Calculated properties

formula & symmetry & functional & result \\
\hline
Sr₂Rh₃AgBi₄ & P4̄m2 & r²SCAN+rVV10 & ρλ product along the least favorable axis 29.1 ×10⁻¹⁶ Ω m² \\
ThPuP₂ & R3̄m & r²SCAN & ρλ product along the least favorable axis 91.6 ×10⁻¹⁶ Ω m² \\
Ba₃Ag₂Sn₂ & C2/m & r²SCAN & ρλ product along the least favorable axis 106 ×10⁻¹⁶ Ω m² \\
VCr2PtN & P4/mmm & r²SCAN & ρλ product along the least favorable axis 13.0 ×10⁻¹⁶ Ω m² \\
HfTiPdAu & P4mm & r²SCAN & ρλ product along the least favorable axis 21.0 ×10⁻¹⁶ Ω m² \\
Sr₂Rh₇P₆ & P4̄2₁m & r²SCAN & ρλ product along the least favorable axis 61.1 ×10⁻¹⁶ Ω m² \\
Zr₂Pt₉Sn & P4/mmm & r²SCAN & ρλ product along the least favorable axis 85.9 ×10⁻¹⁶ Ω m² \\
MnPtAu₂ & I4/mmm & r²SCAN & ρλ product along the least favorable axis 15.9 ×10⁻¹⁶ Ω m² \\
Nb₂VSb & Ama2 & r²SCAN & ρλ product along the least favorable axis 37.6 ×10⁻¹⁶ Ω m² \\
Ba₂Rh₄Sb₃As & P4̄m2 & r²SCAN & ρλ product along the least favorable axis 54.4 ×10⁻¹⁶ Ω m²; degree of transport spin polarisation 9 % \\
MgAu₂Zn & P4/mmm & r²SCAN & ρλ product along the least favorable axis 9.44 ×10⁻¹⁶ Ω m² \\
La₂Y₃In₄ & P2₁/c & r²SCAN & ρλ product along the least favorable axis 82.8 ×10⁻¹⁶ Ω m² \\
LaSnTe & I4/mmm & r²SCAN+rVV10 & ρλ product along the least favorable axis 81.8 ×10⁻¹⁶ Ω m² \\
V₃NiAu & I4mm & r²SCAN & ρλ product along the least favorable axis 35.6 ×10⁻¹⁶ Ω m² \\
Nb₂PtAu & Cmmm & r²SCAN & ρλ product along the least favorable axis 12.4 ×10⁻¹⁶ Ω m² \\
ZrTaNi₂ & Amm2 & r²SCAN & ρλ product along the least favorable axis 18.7 ×10⁻¹⁶ Ω m² \\
Sr₃ScHf₂As₆ & C2/m & r²SCAN+rVV10 & ρλ product along the least favorable axis 70.4 ×10⁻¹⁶ Ω m² \\
ScRuIrIn & Pmmm & r²SCAN & ρλ product along the least favorable axis 13.6 ×10⁻¹⁶ Ω m² \\
Ca₅Zn₄Al & P4/mmm & r²SCAN & ρλ product along the least favorable axis 13.5 ×10⁻¹⁶ Ω m² \\
Mg6AuSn & P4/mmm & r²SCAN & ρλ product along the least favorable axis 12.5 ×10⁻¹⁶ Ω m² \\
Ta₅Nb₃ & P4/mmm & r²SCAN & ρλ product along the least favorable axis 5.72 ×10⁻¹⁶ Ω m² \\
LaAl₂Ge₂ & I4/mmm & r²SCAN & ρλ product along the least favorable axis 20.8 ×10⁻¹⁶ Ω m² \\
Ba3Zn2Ga4 & P-6m2 & r²SCAN & ρλ product along the least favorable axis 220 ×10⁻¹⁶ Ω m²; degree of transport spin polarisation -6 % \\
ZrTi2Mn & Immm & r²SCAN & ρλ product along the least favorable axis 14.9 ×10⁻¹⁶ Ω m² \\